Computed values

Cu3IrSc4 (#123)
functional: r2SCAN
Sc 3d partial density of states at the Fermi level per eV per Sc atom: 0.68
Ir 5d partial density of states at the Fermi level per eV per Ir atom: 0.27
Cu 3d partial density of states at the Fermi level per eV per Cu atom: 0.12

Sn3MgTe4 (#123)
functional: r2SCAN+rVV10
Sn 5s partial density of states at the Fermi level per eV per Sn atom: 0.001
Sn 5p partial density of states at the Fermi level per eV per Sn atom: 0.007
Te 5s partial density of states at the Fermi level per eV per Te atom: 0.001
Te 5p partial density of states at the Fermi level per eV per Te atom: 0.001

AuCuPd2 (#123)
functional: r2SCAN
Pd 4d partial density of states at the Fermi level per eV per Pd atom: 0.57
Cu 3d partial density of states at the Fermi level per eV per Cu atom: 0.25
Au 5d partial density of states at the Fermi level per eV per Au atom: 0.13

AuAsTe2 (P4/mmm)
functional: r2SCAN+rVV10
Au 5d partial density of states at the Fermi level per eV per Au atom: 0.18
As 4s partial density of states at the Fermi level per eV per As atom: 0.036
As 4p partial density of states at the Fermi level per eV per As atom: 0.49
Te 5s partial density of states at the Fermi level per eV per Te atom: 0.038
Te 5p partial density of states at the Fermi level per eV per Te atom: 0.43

Rh4Si3As (Pm)
functional: r2SCAN
Rh 4d partial density of states at the Fermi level per eV per Rh atom: 0.21
Si 3p partial density of states at the Fermi level per eV per Si atom: 0.12
As 4s partial density of states at the Fermi level per eV per As atom: 0.020
As 4p partial density of states at the Fermi level per eV per As atom: 0.12

IrTiZrHf (#44)
functional: r2SCAN
Hf 5d partial density of states at the Fermi level per eV per Hf atom: 0.52
Zr 4d partial density of states at the Fermi level per eV per Zr atom: 0.74
Ti 3d partial density of states at the Fermi level per eV per Ti atom: 0.90
Ir 5d partial density of states at the Fermi level per eV per Ir atom: 0.34

Y2ZrIr2In3 (Amm2)
functional: r2SCAN
Y 4d partial density of states at the Fermi level per eV per Y atom: 0.48
Zr 4d partial density of states at the Fermi level per eV per Zr atom: 0.60
Ir 5d partial density of states at the Fermi level per eV per Ir atom: 0.43
In 5s partial density of states at the Fermi level per eV per In atom: 0.041
In 5p partial density of states at the Fermi level per eV per In atom: 0.46

Sc4CNS2 (#164)
functional: r2SCAN
Sc 3d partial density of states at the Fermi level per eV per Sc atom: 0.49
C 2p partial density of states at the Fermi level per eV per C atom: 0.027
N 2p partial density of states at the Fermi level per eV per N atom: 0.035
S 3p partial density of states at the Fermi level per eV per S atom: 0.037

GaV3CN (#164)
functional: r2SCAN
V 3d partial density of states at the Fermi level per eV per V atom: 0.90
Ga 4s partial density of states at the Fermi level per eV per Ga atom: 0.011
Ga 4p partial density of states at the Fermi level per eV per Ga atom: 0.092
C 2p partial density of states at the Fermi level per eV per C atom: 0.069
N 2p partial density of states at the Fermi level per eV per N atom: 0.099

GaCrV (#12)
functional: r2SCAN
V 3d partial density of states at the Fermi level per eV per V atom: 0.57
Cr 3d partial density of states at the Fermi level per eV per Cr atom: 0.40
Ga 4s partial density of states at the Fermi level per eV per Ga atom: 0.008
Ga 4p partial density of states at the Fermi level per eV per Ga atom: 0.073

Ni3Ca2Si2 (#12)
functional: r2SCAN
Ca 3d partial density of states at the Fermi level per eV per Ca atom: 0.30
Ni 3d partial density of states at the Fermi level per eV per Ni atom: 0.51
Si 3p partial density of states at the Fermi level per eV per Si atom: 0.46

SnAlPd5 (#123)
functional: r2SCAN
Pd 4d partial density of states at the Fermi level per eV per Pd atom: 0.20
Al 3p partial density of states at the Fermi level per eV per Al atom: 0.15
Sn 5s partial density of states at the Fermi level per eV per Sn atom: 0.042
Sn 5p partial density of states at the Fermi level per eV per Sn atom: 0.39

Sn2ZnAs3 (#9)
functional: r2SCAN+rVV10
Zn 3d partial density of states at the Fermi level per eV per Zn atom: 0.007
Sn 5s partial density of states at the Fermi level per eV per Sn atom: 0.20
Sn 5p partial density of states at the Fermi level per eV per Sn atom: 0.23
As 4s partial density of states at the Fermi level per eV per As atom: 0.055
As 4p partial density of states at the Fermi level per eV per As atom: 0.29

Cr4AlSe8 (#216)
functional: r2SCAN
Al 3p partial density of states at the Fermi level per eV per Al atom: 0.005
Cr 3d partial density of states at the Fermi level per eV per Cr atom: 0.71
Se 4p partial density of states at the Fermi level per eV per Se atom: 0.70

AlNi2Si (#4)
functional: r2SCAN
Ni 3d partial density of states at the Fermi level per eV per Ni atom: 0.38
Al 3p partial density of states at the Fermi level per eV per Al atom: 0.25
Si 3p partial density of states at the Fermi level per eV per Si atom: 0.25